Nb4SeS7 in P3m1 | r2SCAN+rVV10 | unit-cell volume 238.5 Å³ | number of formula units Z 1
orthorhombic Al1 Nb1 O4 in Pnnm | r2SCAN+rVV10 | unit cell volume 270.5 Å³ | number of formula units Z 4
rhombohedral La1 P2 Sc1 in R-3m | PBEsol | volume of the unit cell (hexagonal axes, 12 atoms) 266.1 Å³
orthorhombic Ba1 O5 Si2 in Pnma | r²SCAN | unit cell volume (32 atoms) 483.5 Å³
cubic Al1 Ca12 Zn6 in Im-3 | r²SCAN | unit cell volume (38 atoms) 1137 Å³
orthorhombic Ba2 Lu2 S5 in Ima2 | SevenNet-0 (machine-learned potential) | unit cell volume (36 atoms) 1077 Å³ | volume per atom 29.92 Å³
orthorhombic Co3 S1 Se2 in Cmme | r²SCAN | volume of the conventional unit cell 441.8 Å³ | number of formula units Z 4
Tl2WO3F2 in Pmm2 | r²SCAN | cell volume (Z = 1) 159.0 Å³
half-Heusler CePdBi | r2SCAN+rVV10 | unit cell volume (Z = 4) 318.1 Å³
monoclinic Bi1 Sb1 Te3 in P2/m | vdW-DF-cx | conventional cell volume (10 atoms) 335.3 Å³
ScZrRh2 in Fm-3m | r²SCAN | cell volume V (16 atoms) 274.6 Å³
monoclinic Ag1 F4 Li2 in P2_1/c | r²SCAN | cell volume V (14 atoms) 149.9 Å³ | volume per atom 10.71 Å³
trigonal Bi2 Cs1 Sc3 Te2 in P3m1 | PBEsol | volume of the unit cell 241.5 Å³ | number of atoms in the cell 8 | volume per atom 30.19 Å³
monoclinic I2 Nb1 Se2 in C2/m | r2SCAN+rVV10 | unit cell volume (Z = 4) 605.6 Å³
SrZnWO5 in C2/c | r2SCAN+D3(BJ)-ATM | conventional cell volume (32 atoms) 430.5 Å³
orthorhombic Ni2 O3 in Cmcm | SevenNet-0 (machine-learned potential) | volume of the conventional unit cell (Z = 4) 178.3 Å³ | volume per atom 8.916 Å³
CoPdPt3Ni4 in Fmm2 | r²SCAN | unit cell volume (Z = 4) 466.4 Å³
cubic Pt5 Tm1 in F-43m | r²SCAN | conventional cell volume (Z = 4) 411.4 Å³
tetragonal Fe1 Ni14 Ti1 in P4/mmm | r²SCAN | volume of the conventional unit cell (16 atoms) 173.1 Å³
monoclinic O5 Rh1 Sc2 in C2/m | r²SCAN | unit cell volume (Z = 4) 368.0 Å³
tetragonal F6 Li1 Mn1 Tl2 in I4/mmm | r2SCAN+U | cell volume V (20 atoms) 282.4 Å³ | volume per atom 14.12 Å³
hexagonal Te2 W1 in P-6m2 | r2SCAN+D4 | unit-cell volume 85.56 Å³ | number of formula units Z 1
HfSn4S6Se4 in P3m1 | rVV10 | unit cell volume (Z = 1) 370.3 Å³ | volume per atom 24.69 Å³
Ca6SnSiO2 in Fm-3m | PBEsol | cell volume 843.2 Å³ | number of formula units Z 4
cubic Fe3 S4 Zn1 in P-43m | r²SCAN (remark: not the ground state; doubtful) | conventional cell volume (8 atoms) 124.7 Å³ | volume per atom 15.58 Å³
Heusler ScCu2In | PBEsol | unit cell volume 252.6 Å³ | number of atoms in the cell 16
tetragonal In1 K1 Te2 in I4/mcm | LDA | cell volume V (Z = 4) 507.4 Å³
triclinic Al2 Cu2 S1 Se3 in P1 | PBEsol | volume of the conventional unit cell (16 atoms) 326.1 Å³
Mn20Al3C6 in C2 | r²SCAN | volume of the unit cell 635.7 Å³ | number of atoms in the cell 58
hexagonal Au1 Ba1 O2 in P6_3/mmc | PBEsol | unit-cell volume 180.6 Å³ | number of formula units Z 2
tetragonal Al3 Mn1 Ni2 in P4/mmm | HSE06 (remark: not the ground state; doubtful) | conventional cell volume (6 atoms) 77.06 Å³ | volume per atom 12.84 Å³
tetragonal Ag2 F2 Se1 Sr2 Te1 in P4mm | PBE0 | unit-cell volume 172.8 Å³ | number of formula units Z 1